Simulation summary

At the PET-MAD-S 1.6 (machine-learned potential) level, F₆K₂Pt (Fm-3m) shows a volume of the unit cell of 559.3 Å³ and a number of formula units Z of 4.